Calculated properties

Compound  Space group  Functional  Anisotropic Eliashberg Tc (r2SCAN) [K]
Pt3Al5Ge  P3m1, no. 156  anisotropic Eliashberg theory in r2SCAN  0.6